We ran DFT-r2SCAN on Ir3Fe in P63/mmc and found that its unit cell volume (Z = 2) is 110.1 Å³.
We ran GAM on Ni3O4 in Cmmm (remark: not the ground state; doubtful) and found that its conventional cell volume (Z = 2) is 142.6 Å³.